Calculated properties

| Compound | Space group | System | Functional | Remark | Result | expt. |
|---|---|---|---|---|---|---|
| magnesium zinc tin arsenide (MgZnSn$_2$As$_4$) | I$\bar{4}$ | Cu$_\text{i}$ | the study of a defect (r²SCAN+rVV10, against HSE06's band edges) | - | defect's formation energy in mid-gap, under the growth that favours it 0.95 eV; interstitial's formation energy in mid-gap, from its element 0.95 eV | - |
| AgGeF5 | C2/c | - | r2SCAN meta-GGA | - | highest phonon frequency 696 cm-1; highest longitudinal phonon frequency at gamma 696 cm-1; mean phonon frequency 287 cm-1; Debye temperature of the mean phonon frequency 551 K; widest phonon gap 58 cm-1; zero point energy 53.5 meV/atom | - |
| Cd$_2$Sn$_2$Sb$_3$As | C2 | holes | HSE06+SOC | - | highest power factor over relaxation time (300 K) 4.0 ×10¹⁰ W/(m K² s); highest power factor over relaxation time (600 K) 14 ×10¹⁰ W/(m K² s); highest power factor over relaxation time (900 K) 29 ×10¹⁰ W/(m K² s) | - |
| thallium calcium magnesium bromide (Tl$_2$CaMgBr$_6$) | R$\bar{3}$ | - | r²SCAN+rVV10 | - | electron mass (in the ab plane) 0.98 m_e; electron mass (along c) 0.45 m_e | - |
| SnSi$_3$CGe$_3$ | Pmm2 | - | HSE06 hybrid DFT | - | calculated smallest direct gap 0.607 eV; hole mass (harmonic mean over directions) 0.159 m_e | - |
| intermetallic GdYIr$_3$Ga | R3m | at a pressure of 8 GPa | GGA-PBEsol | - | lowest optical phonon at the zone centre (negative if imaginary) 56.07 cm⁻¹ | - |
| MgO | Fm-3m | Sc on Mg's site next to a vacancy of Mg | HSE06 hybrid DFT | - | binding energy (positive if they attract) (Fermi level at the valence band's top) 0.03 eV; binding energy (positive if they attract) (Fermi level at mid-gap) 1.05 eV; binding energy (positive if they attract) (Fermi level at the conduction band's bottom) 0.77 eV; binding energy (positive if they attract) (between neutral defects) 6.25 eV | - |
| cadmium zinc sulfide (CdZnS$_2$) | Pmn2$_1$ | - | r2SCAN meta-GGA | - | strongest infrared line 241 cm-1; strongest infrared line's intensity 355 km/mol; total infrared intensity 1104 km/mol; highest polar longitudinal frequency 337 cm-1 | - |
| Ti$_2$Mn$_4$Ge$_3$C$_3$ | C2/c | - | r2SCAN meta-GGA | - | mean Bader charge (Ti) 1.58 e; mean Bader charge (Mn) 0.91 e; mean Bader charge (Ge) -0.64 e; mean Bader charge (C) -1.63 e | - |
| Zr$_3$Se$_5$Te | R3 | -3% isotropic strain within the (0001) plane | r²SCAN+D3(BJ) | - | density of states within about 0.2 eV of the Fermi level 0.056 states/eV per atom; energy relative to the unstrained cell 20.58 meV/atom; mean in-plane stress, positive in tension -4.196 GPa | - |
| Nb2NiZn3 | P63/mmc | - | r2SCAN meta-GGA | - | interband ε2 (3 eV) 14; interband ε2 (5 eV) 5.6 | - |
| Y4PS2 | C2/m | - | r2SCAN meta-GGA | - | formation energy -1.8 eV per atom | - |
| KYbSiS$_4$ | P2$_1$ | - | SCAN | - | spin moment of Yb 0.71 μB | - |
| Ba$_2$Bi$_2$CuZnF$_{14}$ | C2/c | - | r2SCAN meta-GGA | - | volume 15 Å³ per atom | - |
| glassy GeO$_2$ | - | Ir$_\text{Ge}$, avg. over sites | HSE06 hybrid DFT | this method failed its lab check; a learned potential made the glass | effective correlation energy U (charge 0) 1.55 eV; effective correlation energy U (charge -1) 0.84 eV | - |
| Cu3AuGe | Cmcm | - | r2SCAN meta-GGA | - | field gradient Vzz (Ge) -7.50 ×10²¹ V/m²; field gradient's asymmetry (Ge) 0.92; quadrupole coupling size (Ge) 35.5 MHz; highest NQR line (Ge) 5.49 MHz | - |
| ferroelectric lithium tantalate | R3c | uniaxially strained by +1.5% along [0001] | HSE06 hybrid DFT | - | calculated smallest direct gap 4.876 eV | unstrained LiTaO3 (R3c): smallest direct gap = 4.9 eV (298 K) |
| yttrium magnesium selenide (Y$_4$MgSe$_5$) | I4/m | - | r2SCAN meta-GGA | - | absorption of a small sphere in water (400 to 700 nm) 41 μm²/μm³; absorption of a small sphere in water (700 to 1350 nm) 9.8 μm²/μm³ | - |
| alpha-TiNI | Pmmn | at 300 K | r²SCAN+rVV10 | - | cubic forces at classical thermal displacements percent of harmonic 15; four phonon percent of heat carrying phonons scattering 11; tunnelling percent of conductivity 1 | - |
| Sc$_6$Si$_2$TeSe$_3$ | C2/m | - | r2SCAN meta-GGA | - | mean Bader basin volume (Sc) 11.6 Å³; mean Bader basin volume (Si) 30.7 Å³; mean Bader basin volume (Te) 34.7 Å³; mean Bader basin volume (Se) 30.4 Å³ | - |
| intermetallic ZrCrPt$_6$ | P4/mmm | - | r2SCAN meta-GGA | - | mean Bader charge (Zr) 1.95 e; mean Bader charge (Cr) 1.15 e; mean Bader charge (Pt) -0.52 e | - |
| cesium silver uranium telluride (CsAgUTe$_3$) | Cmcm | - | r²SCAN+rVV10 | - | nearest neighbours (Ag–Te) 2.77 Å; nearest neighbours (U–Te) 3.07 Å; nearest neighbours (Cs–Te) 3.80 Å | - |
| cesium mercury sulfide (Cs$_2$Hg$_3$S$_4$) | Ibam | - | revPBE | - | formation energy -0.5 eV per atom | - |
| FrBrF$_2$ | R$\bar{3}$m | - | r2SCAN meta-GGA | - | hole mass (in the ab plane) 8.8 m_e; hole mass (along c) 8.6 m_e | - |
| Tl2ZnNiF6 | P4/mmm | - | HSE06 hybrid DFT | - | calculated least direct gap 4.70 eV; calculated band gap with spin-orbit coupling 4.44 eV | - |
| calcium palladium copper phosphide (Ca$_2$PdCu$_3$P$_4$) | P$\bar{4}$m2 | - | r2SCAN meta-GGA | - | states at the Fermi level per eV per atom of its element (Ca 3d) 0.18; states at the Fermi level per eV per atom of its element (Pd 4d) 0.46; states at the Fermi level per eV per atom of its element (Cu 3d) 0.19; states at the Fermi level per eV per atom of its element (P 3p) 0.48 | - |
| ruthenium diantimonide (110)/zirconium triselenide (001) heterostructure | - | - | r²SCAN+rVV10 with HSE06 band edges | - | valence offset (film less substrate) -0.0331 eV; conduction offset (film less substrate) -0.458 eV | - |
| barium chromium protactinium sulfide (Ba$_2$CrPaS$_6$) | P2$_1$/c | - | r²SCAN shifted to the HSE06 gap | - | calculated onset above band gap 0.09 eV; onset of direct absorption at 10 per μm 2.46 eV; direct absorption at 589 nm 0.00 per μm; efficiency of an ideal solar cell 0.5 μm thick by direct absorption 16.0 % | - |
| α-silver orthovanadate | - | holes | r²SCAN+SOC | The undoped crystal's own electrons and holes change the coefficient by 10 μV/K or more up to 10¹⁸ per cm³ at 900 K, and the second set's often at heavier doping and lower temperature too. Those values hang on the gap, and on giving electrons and holes the same relaxation time. r2SCAN usually makes a gap too narrow. HSE06 gives these bands a gap of 2.03 eV | highest power factor over relaxation time (300 K) 12 ×10¹⁰ W/(m K² s); highest power factor over relaxation time (600 K) 24 ×10¹⁰ W/(m K² s); highest power factor over relaxation time (900 K) 29 ×10¹⁰ W/(m K² s) | - |
| praseodymium iron silicide (PrFe$_2$Si$_2$) | I4/mmm | - | r2SCAN meta-GGA | - | net moment without 4f moments 5.11 μB per formula unit; magnetisation without 4f moments 0.71 T; spin polarisation at Fermi level percent without 4f moments 6 | - |
| iron nickel nitride (Fe$_3$Ni$_2$N) | P4$_1$32 | - | r²SCAN+rVV10 | - | formation energy -0.1 eV per atom | - |
| intermetallic Co$_2$NiAl$_2$ | R3m | - | r2SCAN meta-GGA | - | lowest optical phonon at the zone centre (negative if imaginary) 165.5 cm⁻¹ | - |